Calculated properties

r2SCAN+rVV10 gives Tl2PdI2Br4 (C2/m) a volume of the conventional unit cell of 559.1 Å³ and a number of formula units Z of 2.
r2SCAN meta-GGA gives tetragonal magnesium gallium selenide (P-42m) a cell volume of 177.8 Å³ and a number of atoms in the cell of 7.
SevenNet-0 (machine-learned potential) predicts that SrCa2Te3 (Immm) has a unit cell volume of 414.4 Å³, a number of formula units Z of 2 and a volume per atom of 34.53 Å³.
r2SCAN meta-GGA gives cubic MgRhPdGa (F-43m) a cell volume V of 228.9 Å³ and a number of formula units Z of 4.
AM05 gives demicheleite-(I) (bismuth thioiodide) (remark: it relaxed far from the starting structure) a cell volume V (Z = 4) of 399.6 Å³ and a volume per atom of 33.30 Å³.
r2SCAN+rVV10 predicts that Cu3In (I4/mmm) has a unit cell volume (Z = 2) of 109.0 Å³.
r2SCAN meta-GGA gives Nb3Ir (P4/mmm) a cell volume V (16 atoms) of 271.8 Å³.
r2SCAN meta-GGA gives rock-salt baria a unit cell volume of 170.4 Å³ and a number of formula units Z of 4.
TM gives orthorhombic LiRh<sub>2</sub>Si (Immm) a unit cell volume (8 atoms) of 94.31 Å³.
r2SCAN meta-GGA predicts that monoclinic BeInAlSiN<sub>4</sub> (Pc) has a cell volume of 166.2 Å³ and a number of atoms in the cell of 16.
DFT (PBEsol) gives trigonal SrLaZn<sub>2</sub>Sb<sub>2</sub> (P-3m1) a unit cell volume of 157.0 Å³ and a number of formula units Z of 1.
r2SCAN meta-GGA predicts that triclinic Hf<sub>4</sub>Pt<sub>4</sub>Zn<sub>3</sub>Cd (P-1) has a unit cell volume of 208.7 Å³ and a number of formula units Z of 1.
DFT (PBE) predicts that tetragonal LaCuGa<sub>3</sub> (I4mm) has a conventional cell volume (10 atoms) of 195.5 Å³ and a volume per atom of 19.55 Å³.
r2SCAN+rVV10 predicts that rhombohedral LuYBr<sub>6</sub> (R-3) has a unit cell volume (hexagonal axes, 24 atoms) of 752.4 Å³.
rev-vdW-DF2 predicts that tetragonal ZrTiNi<sub>2</sub>Ge<sub>4</sub> (P4mm) has a conventional cell volume of 123.9 Å³ and a number of formula units Z of 1.
DFT-LDA predicts that indium(II) telluride-II has a cell volume (8 atoms) of 224.5 Å³.
r2SCAN+rVV10 predicts that monoclinic Al(N<sub>3</sub>)Cl<sub>2</sub> (C2/m) has a conventional cell volume of 209.2 Å³ and a number of atoms in the cell of 12.
r2SCAN meta-GGA gives orthorhombic CsRbSr<sub>2</sub>Cl<sub>6</sub> (Cmmm) a cell volume V of 695.5 Å³ and a number of atoms in the cell of 20.
DFT (PBEsol) predicts that tetragonal NbAu<sub>3</sub>Zn<sub>2</sub> (P4/mmm) has a unit cell volume (Z = 1) of 95.45 Å³.
PET-OMAD-S (machine-learned potential) gives tetragonal HfGeS (P4/nmm) a unit-cell volume of 101.5 Å³ and a number of formula units Z of 2.
DFT (PBE) gives tetragonal Sr<sub>2</sub>MgTeO<sub>6</sub> a unit-cell volume (Z = 2) of 257.6 Å³.
r2SCAN meta-GGA gives Sr3Au4Ge4 (Immm) a conventional cell volume of 524.0 Å³ and a number of formula units Z of 2.
DFT (PBE) gives orthorhombic Na<sub>2</sub>AuBi (Cmcm) a volume of the conventional unit cell of 442.2 Å³, a number of formula units Z of 4 and a volume per atom of 27.64 Å³.
PBE+D3 gives monoclinic Cu<sub>2</sub>CdSnO<sub>4</sub> (C2/m) a unit cell volume (Z = 2) of 232.1 Å³.
r2SCAN meta-GGA gives orthorhombic RuGa<sub>6</sub> (Cmcm) a unit cell volume (28 atoms) of 450.5 Å³.
r2SCAN meta-GGA predicts that orthorhombic Ga<sub>3</sub>Al<sub>5</sub> (Cmmm) has a volume of the unit cell of 262.3 Å³ and a number of formula units Z of 2.
SevenNet-l3i5 (machine-learned potential) predicts that orthorhombic Ti<sub>2</sub>Co<sub>3</sub>NiSi<sub>4</sub> (C222) has a unit cell volume of 255.6 Å³ and a number of formula units Z of 2.
optPBE-vdW gives ZnAlNSe (R3m) a unit-cell volume (hexagonal axes, 12 atoms) of 194.0 Å³ and a volume per atom of 16.17 Å³.
r2SCAN meta-GGA predicts that MgY2HfO6 (P21/c) has a conventional cell volume of 241.9 Å³ and a number of atoms in the cell of 20.
PET-OMAD-S (machine-learned potential) gives rhombohedral Cd<sub>2</sub>BiCl (R-3m) a volume of the conventional unit cell (hexagonal axes, 12 atoms) of 322.6 Å³ and a volume per atom of 26.88 Å³.
r2SCAN+rVV10 predicts that triclinic BiCu<sub>3</sub>SnS<sub>4</sub> (P1) has a unit-cell volume (72 atoms) of 1500 Å³.
DFT (PBEsol) gives InAlNSb (Pmm2) a unit-cell volume (Z = 1) of 82.61 Å³ and a volume per atom of 20.65 Å³.